{"formula": "YBi2NiO6", "sg": "R3", "xc": "r2SCAN+U", "volume [A^3/atom]": 13.9}